Compound & Symmetry & Method & Result \\
\hline
Pd$_7$As$_2$Se$_2$ & C2/m & r2SCAN & unscreened plasma energy of free electrons 3.45 eV; least unscreened plasma energy over polarisations 3.01 eV; lowest plasmon 18.12 eV; plasmonic quality −ε1/ε2 at 633 nm 0.24; sunlight absorbed by an opaque piece 42 %; daylight through a 10 nm film 30 % \\
PtGeBi & P213 & r2SCAN & unscreened plasma energy of free electrons 2.88 eV; lowest plasmon 15.32 eV; plasmonic quality −ε1/ε2 at 633 nm 0.10; sunlight absorbed by an opaque piece 34 %; daylight through a 10 nm film 16 %; mean interband ε2 from 800 to 2500 nm 61 \\
Fe$_6$ZnGe$_6$ & P6/mmm & r2SCAN & unscreened plasma energy of free electrons 2.37 eV; least unscreened plasma energy over polarisations 1.84 eV; lowest plasmon 17.96 eV; sunlight absorbed by an opaque piece 42 %; daylight through a 10 nm film 19 %; width of hyperbolic range 0.00 eV \\
RhInSn & I4/mmm & r2SCAN & unscreened plasma energy of free electrons 5.20 eV; least unscreened plasma energy over polarisations 4.15 eV; lowest plasmon 13.11 eV; sunlight absorbed by an opaque piece 44 %; daylight through a 10 nm film 31 %; width of hyperbolic range 0.00 eV \\
Hf$_2$Pd$_3$Hg & P4mm & r2SCAN & unscreened plasma energy of free electrons 3.61 eV; least unscreened plasma energy over polarisations 2.73 eV; lowest plasmon 11.46 eV; sunlight absorbed by an opaque piece 54 %; daylight through a 10 nm film 29 %; width of hyperbolic range 0.00 eV \\
BaAuGa$_2$Si & Imm2 & r2SCAN & unscreened plasma energy of free electrons 4.55 eV; least unscreened plasma energy over polarisations 3.53 eV; lowest plasmon 12.32 eV; sunlight absorbed by an opaque piece 42 %; daylight through a 10 nm film 20 %; width of hyperbolic range 0.00 eV \\
NiZn$_2$Al$_6$ & P$\bar{6}$2m & r2SCAN & unscreened plasma energy of free electrons 7.27 eV; least unscreened plasma energy over polarisations 5.78 eV; lowest plasmon 15.85 eV; plasmonic quality −ε1/ε2 at 633 nm 0.46; sunlight absorbed by an opaque piece 25 %; daylight through a 10 nm film 8 % \\
Ca$_2$NiIn$_2$ & C2/m & r2SCAN & unscreened plasma energy of free electrons 3.72 eV; least unscreened plasma energy over polarisations 2.45 eV; lowest plasmon 11.37 eV; plasmonic quality −ε1/ε2 at 633 nm 0.52; sunlight absorbed by an opaque piece 37 %; daylight through a 10 nm film 32 % \\
YCuZn & P-62m & r2SCAN & unscreened plasma energy of free electrons 4.43 eV; least unscreened plasma energy over polarisations 3.71 eV; lowest plasmon 13.06 eV; plasmonic quality −ε1/ε2 at 633 nm 0.01; sunlight absorbed by an opaque piece 37 %; daylight through a 10 nm film 28 % \\
TiCr$_3$Ge$_2$C$_2$ & P3m1 & r2SCAN & unscreened plasma energy of free electrons 3.37 eV; least unscreened plasma energy over polarisations 2.45 eV; lowest plasmon 18.72 eV; sunlight absorbed by an opaque piece 47 %; daylight through a 10 nm film 23 %; width of hyperbolic range 0.00 eV \\
Ca$_2$Mg$_3$Pd$_2$ & C2/m & r2SCAN & unscreened plasma energy of free electrons 5.05 eV; least unscreened plasma energy over polarisations 4.57 eV; lowest plasmon 8.78 eV; plasmonic quality −ε1/ε2 at 633 nm 2.0; sunlight absorbed by an opaque piece 25 %; daylight through a 10 nm film 50 % \\
YCuSi & P6$_3$/mmc & r2SCAN & unscreened plasma energy of free electrons 2.87 eV; least unscreened plasma energy over polarisations 2.14 eV; lowest plasmon 14.92 eV; plasmonic quality −ε1/ε2 at 633 nm 0.62; sunlight absorbed by an opaque piece 46 %; daylight through a 10 nm film 47 % \\
SrRuIrB$_2$ & I$\bar{4}$m2 & r2SCAN & unscreened plasma energy of free electrons 3.71 eV; least unscreened plasma energy over polarisations 2.01 eV; lowest plasmon 14.09 eV; interband onset 0.68 eV; sunlight absorbed by an opaque piece 64 %; daylight through a 10 nm film 42 % \\
YMgGaSn & Pmmm & r2SCAN & unscreened plasma energy of free electrons 5.90 eV; least unscreened plasma energy over polarisations 5.75 eV; lowest plasmon 13.68 eV; plasmonic quality −ε1/ε2 at 633 nm 0.43; sunlight absorbed by an opaque piece 33 %; daylight through a 10 nm film 21 % \\
MgCu$_4$Zn$_2$ & I4/mmm & r2SCAN & unscreened plasma energy of free electrons 7.09 eV; least unscreened plasma energy over polarisations 6.92 eV; lowest plasmon 12.04 eV; plasmonic quality −ε1/ε2 at 633 nm 1.4; sunlight absorbed by an opaque piece 21 %; daylight through a 10 nm film 27 % \\
SrCa$_2$Al$_6$ & P6/mmm & r2SCAN & unscreened plasma energy of free electrons 5.24 eV; least unscreened plasma energy over polarisations 4.25 eV; lowest plasmon 12.69 eV; plasmonic quality −ε1/ε2 at 633 nm 0.23; sunlight absorbed by an opaque piece 40 %; daylight through a 10 nm film 26 % \\
Pd$_6$PtAg & P4/mmm & r2SCAN & unscreened plasma energy of free electrons 5.05 eV; least unscreened plasma energy over polarisations 4.40 eV; lowest plasmon 23.56 eV; plasmonic quality −ε1/ε2 at 633 nm 0.81; sunlight absorbed by an opaque piece 27 %; daylight through a 10 nm film 23 % \\
Ca$_2$PdP$_3$ & Fmmm & r2SCAN & unscreened plasma energy of free electrons 3.40 eV; least unscreened plasma energy over polarisations 1.71 eV; lowest plasmon 14.67 eV; sunlight absorbed by an opaque piece 59 %; daylight through a 10 nm film 36 %; width of hyperbolic range 0.53 eV \\
PdCuAg & Cmcm & r2SCAN & unscreened plasma energy of free electrons 6.31 eV; least unscreened plasma energy over polarisations 5.95 eV; plasmonic quality −ε1/ε2 at 633 nm 0.46; sunlight absorbed by an opaque piece 34 %; daylight through a 10 nm film 30 %; width of hyperbolic range 0.00 eV \\
BaLaRu$_2$Ge$_2$ & P4mm & r2SCAN & unscreened plasma energy of free electrons 2.32 eV; lowest plasmon 12.08 eV; sunlight absorbed by an opaque piece 53 %; daylight through a 10 nm film 30 %; width of hyperbolic range 0.00 eV; mean interband ε2 from 800 to 2500 nm 20 \\
Na$_3$Mn$_4$F$_{12}$ & Im$\bar{3}$ & r2SCAN+U & unscreened plasma energy of free electrons 1.70 eV; lowest plasmon 1.32 eV; width of clear window above plasmon 6.97 eV; sunlight absorbed by an opaque piece 79 %; daylight through a 10 nm film 100 %; mean interband ε2 from 800 to 2500 nm 0.47 \\
Sc$_5$Ni$_2$Ru & I4/mcm & r2SCAN & unscreened plasma energy of free electrons 1.97 eV; least unscreened plasma energy over polarisations 1.80 eV; lowest plasmon 12.22 eV; sunlight absorbed by an opaque piece 43 %; daylight through a 10 nm film 22 %; width of hyperbolic range 0.00 eV \\
La$_6$As$_3$Se$_2$S & C2/m & r2SCAN+rVV10 & unscreened plasma energy of free electrons 4.03 eV; least unscreened plasma energy over polarisations 3.94 eV; lowest plasmon 1.48 eV; width of clear window above plasmon 0.50 eV; sunlight absorbed by an opaque piece 58 %; daylight through a 10 nm film 66 % \\
La$_3$RhPd$_2$Sn$_3$ & P$\bar{6}$2m & r2SCAN & unscreened plasma energy of free electrons 2.63 eV; least unscreened plasma energy over polarisations 2.25 eV; lowest plasmon 13.07 eV; sunlight absorbed by an opaque piece 50 %; daylight through a 10 nm film 24 %; width of hyperbolic range 0.00 eV \\
Ta$_2$Ni$_2$Rh & P4/mbm & r2SCAN & unscreened plasma energy of free electrons 3.43 eV; least unscreened plasma energy over polarisations 2.54 eV; lowest plasmon 11.68 eV; sunlight absorbed by an opaque piece 45 %; daylight through a 10 nm film 22 %; width of hyperbolic range 0.00 eV \\
Pd$_5$CuZn$_2$ & Pbam & r2SCAN & unscreened plasma energy of free electrons 4.09 eV; least unscreened plasma energy over polarisations 3.38 eV; plasmonic quality −ε1/ε2 at 633 nm 0.37; sunlight absorbed by an opaque piece 35 %; daylight through a 10 nm film 26 %; width of hyperbolic range 0.00 eV \\
MgHfNiCu & F$\bar{4}$3m & r2SCAN & unscreened plasma energy of free electrons 5.23 eV; lowest plasmon 14.07 eV; sunlight absorbed by an opaque piece 39 %; daylight through a 10 nm film 39 %; mean interband ε2 from 800 to 2500 nm 29 \\
Mg$_9$GaSn$_2$ & P4/mmm & r2SCAN & unscreened plasma energy of free electrons 6.61 eV; least unscreened plasma energy over polarisations 6.33 eV; lowest plasmon 12.36 eV; plasmonic quality −ε1/ε2 at 633 nm 0.58; sunlight absorbed by an opaque piece 26 %; daylight through a 10 nm film 12 % \\
Y3NiRh2 & P4/mmm & r2SCAN & unscreened plasma energy of free electrons 4.63 eV; least unscreened plasma energy over polarisations 4.23 eV; lowest plasmon 10.47 eV; plasmonic quality −ε1/ε2 at 633 nm 0.43; sunlight absorbed by an opaque piece 40 %; daylight through a 10 nm film 45 % \\
Zn2Ga5Al4 & P-1 & r2SCAN & unscreened plasma energy of free electrons 10.10 eV; least unscreened plasma energy over polarisations 9.77 eV; lowest plasmon 14.43 eV; plasmonic quality −ε1/ε2 at 633 nm 2.7; sunlight absorbed by an opaque piece 8 %; daylight through a 10 nm film 8 % \\
CaPdSi$_3$ & I4mm & r2SCAN & unscreened plasma energy of free electrons 5.15 eV; least unscreened plasma energy over polarisations 4.05 eV; lowest plasmon 16.16 eV; sunlight absorbed by an opaque piece 40 %; daylight through a 10 nm film 31 %; width of hyperbolic range 0.00 eV \\
Ca2LaSc & P4mm & r2SCAN & unscreened plasma energy of free electrons 1.85 eV; lowest plasmon 9.64 eV; plasmonic quality −ε1/ε2 at 633 nm 0.76; sunlight absorbed by an opaque piece 34 %; daylight through a 10 nm film 38 %; width of hyperbolic range 0.00 eV \\